GeSi₃ (space group Cm) / PBEsol / conventional cell volume (24 atoms): 498.4 Å³ / volume per atom: 20.77 Å³
O₃₂RuSi₇Sr₁₆ (space group P1) / r2SCAN0 / unit cell volume: 781.8 Å³ / number of formula units Z: 1 / volume per atom: 13.96 Å³
chalcopyrite MgSiAs2 (space group I-42d) / PBEsol / conventional cell volume (Z = 4): 374.1 Å³ / volume per atom: 23.38 Å³
Co₇Fe₄Mn₄Si₅ (space group R3m) / r2SCAN / unit-cell volume (hexagonal axes): 656.4 Å³ / number of atoms in the cell: 60
LiO₃Ru (space group Pmmm) / HSE06 / volume of the unit cell: 57.20 Å³ / number of formula units Z: 1
O₈PbSn₃ (space group Pm) / PBEsol / unit cell volume: 144.5 Å³ / number of atoms in the cell: 12
NbTi₅ (space group Amm2) / r2SCAN / unit-cell volume: 209.4 Å³ / number of atoms in the cell: 12
AlAs₂Ga (space group Cm) / MACE-MPA-0 (machine-learned potential) / cell volume: 566.9 Å³ / number of formula units Z: 6 / volume per atom: 23.62 Å³
CeNi2As2 (space group I4/mmm) / r2SCAN / conventional cell volume (10 atoms): 167.2 Å³
Sc3Se (space group I-4) / PBEsol / unit cell volume (32 atoms): 651.9 Å³
CsCl-type magnesium monoxide / BLYP / unit-cell volume: 18.99 Å³ / number of atoms in the cell: 2
CN₃Ti₄ (space group Pmmm) / GFN1-xTB (tight binding) / cell volume V (8 atoms): 74.95 Å³
aluminium orthovanadate (space group Imma) / r2SCAN / volume of the unit cell: 229.0 Å³ / number of atoms in the cell: 24
hexagonal ZrO (space group P-62m) / PBEsol / volume of the unit cell (6 atoms): 75.48 Å³ / volume per atom: 12.58 Å³
ZrV4Hf (space group F-43m) / GAM / volume of the unit cell: 400.6 Å³ / number of formula units Z: 4
At₂Br₃Cl₃Fr₃I (space group Cm) / PBEsol / unit cell volume: 918.8 Å³ / number of formula units Z: 2
AsCa₂PS₆ (space group R3) / HSE06+D3(BJ) / conventional cell volume (hexagonal axes, Z = 3): 691.4 Å³
ScZn₆Zr₂ (space group P6/mmm) / PBEsol / unit cell volume (9 atoms): 149.5 Å³ / volume per atom: 16.61 Å³
hafnium trisulphide (space group P2₁/m) / PET-MAD-S 1.6+D3(BJ) (machine-learned potential) / conventional cell volume: 162.6 Å³ / number of atoms in the cell: 8
Cu₂MgZn₆ (space group C2/m) / PBEsol / volume of the conventional unit cell (Z = 2): 247.2 Å³
Cu13Ta6Nb6O36 (space group C2/m) / r2SCAN / unit cell volume: 1678 Å³ / number of formula units Z: 2 / volume per atom: 13.75 Å³
Ga₃Ti₄ (space group P6/mmm) / PET-MAD-S 1.6 (machine-learned potential) / unit cell volume: 108.6 Å³ / number of atoms in the cell: 7
InMoO₆ (space group P2₁/m) / r2SCAN+rVV10 / volume of the conventional unit cell (64 atoms): 940.2 Å³
Mn2PdZn (space group P4/mmm) / PBE (remark: not the ground state) / unit cell volume (Z = 1): 58.69 Å³
Bi₂S₅Si (space group P2₁) / r2SCAN+rVV10 / unit-cell volume: 413.9 Å³ / number of atoms in the cell: 16
BaCaHf₂O₆ (space group I4̄2m) / PW91 / unit cell volume: 279.8 Å³ / number of formula units Z: 2
cesium bromodichloride (space group R3̄m) / r2SCAN+rVV10 / cell volume V (hexagonal axes): 381.8 Å³ / number of formula units Z: 3 / volume per atom: 31.82 Å³
FePSe (space group P2₁/c) / r2SCAN / volume of the conventional unit cell: 174.5 Å³ / number of atoms in the cell: 12
CoGa₅U (space group P4/mmm) / r2SCAN / unit cell volume (Z = 1): 116.7 Å³
sodium aluminum tetrafluoride (space group Cmcm) / r2SCAN / volume of the unit cell (24 atoms): 280.3 Å³ / volume per atom: 11.68 Å³
La₄Nb₆O₁₉ (space group I222) / r2SCAN / volume of the conventional unit cell: 759.2 Å³ / number of atoms in the cell: 58 / volume per atom: 13.09 Å³
AgAlCu₃ (space group R3m) / PET-OMat-S (machine-learned potential) / volume of the conventional unit cell (hexagonal axes): 207.2 Å³ / number of formula units Z: 3